Compound  Symmetry  Functional  Small-sphere absorption in water over the 400–700 nm range [μm²/μm³]  Small-sphere absorption in water over the 700–1350 nm range [μm²/μm³]
Ti$_{3}$C$_{2}$  Fddd  r²SCAN  14  5.9
Rh$_{5}$NbSc$_{2}$B$_{2}$  P4/mbm  r²SCAN  10  4.8